Computed values

Crystal	Space group	System	Theory	Remark	Result
CrTiC₂	R3m, no. 160	cell parameters taken from TiMoC₂	GGA-PBEsol	-	density of states N(E) averaged over approximately EF ± 0.2 eV 0.113 states/eV per atom
Al3PAs2	I4/mmm	-	HSE06	-	density of states N(E) averaged over approximately EF ± 0.2 eV 0.310 states/eV per atom
ZrScBa₂O₆	Fm-3m, no. 225	-	HSE06	-	density of states N(E) averaged over approximately EF ± 0.2 eV 0.494 states/eV per atom
Sc3AsSeS	Imm2	-0.5% biaxial strain in the (001) plane	GGA-PBEsol	-	density of states N(E) averaged over approximately EF ± 0.2 eV 0.440 states/eV per atom; total energy per atom referenced to zero strain 0.516 meV per atom; mean in-plane stress (negative in compression) -0.957 GPa
EuMoCoP2	I-4m2	-	GGA-PBEsol	-	density of states N(E) averaged over approximately EF ± 0.2 eV 1.050 states/eV per atom; near-EF spin polarization 34.62 %; G_VRH 58.31 GPa; Hill-averaged Young's modulus 143.9 GPa; stiffness matrix element C11 206.4 GPa; stiffness matrix element C12 86.08 GPa
SnIn₂Ti₅	I4/mmm, no. 139	-	HISS	-	density of states N(E) averaged over approximately EF ± 0.2 eV 0.543 states/eV per atom
LaMn2AlGaSi	P4mm	-	MS-PBEl	doubtful: it relaxed to a cell whose proportions differ from the given one's by over 8%	density of states N(E) averaged over approximately EF ± 0.2 eV 0.444 states/eV per atom; near-EF spin polarization 9.45 %; highest spin magnetic moment among all atomic sites 3.052 Bohr magnetons
Cr2Mn3Al	P4/mmm	at 5 GPa	r²SCAN	-	density of states N(E) averaged over approximately EF ± 0.2 eV 0.505 states/eV per atom
SbGaSe₂Te	R3m, no. 160	pressurized to 8 GPa	rVV10	doubtful: the average over energy may be far from the value at the Fermi level itself, and can even change the other way	density of states N(E) averaged over approximately EF ± 0.2 eV 0.289 states/eV per atom
MoNiCu2	P4mm	-	LDA	-	density of states N(E) averaged over approximately EF ± 0.2 eV 0.654 states/eV per atom; mean magnitude of the group velocity on the Fermi surface 3.710 10⁵ m/s; G_VRH 94.29 GPa; Hill-averaged Young's modulus 249.5 GPa; stiffness matrix element C11 373.4 GPa; stiffness matrix element C12 138.3 GPa
MoWSi	Pmmn, no. 59	-	mBEEF	-	density of states N(E) averaged over approximately EF ± 0.2 eV 0.426 states/eV per atom
Ni₃RuTiSi₃	Amm2, no. 38	-	OFR2	-	density of states N(E) averaged over approximately EF ± 0.2 eV 0.517 states/eV per atom